DFT results

| compound | symmetry | system | theory | result |
|---|---|---|---|---|
| wolframite-type MgMoO4 | P2/c | Ag substituting for Mo, 25% Ag | DFT-PBEsol | total spin moment per cell 1 μ_B; highest spin moment of any atom 0.348 μ_B |
| Ge2SeTe | #12 | - | r2SCAN+rVV10 | shear modulus 20 GPa; elastic modulus (E) 48 GPa |